First-principles data

crystal  symmetry  theory  largest normal-mode wavenumber at the simulation cell's Brillouin-zone center [cm-1]  TeAsI–TePI mixing energy (P3m1 endmembers as reference) [meV atom⁻¹]
Te2AsPI2  Pm  PET-OMat-S+D3(BJ) (machine-learned potential)  285.9  -0.177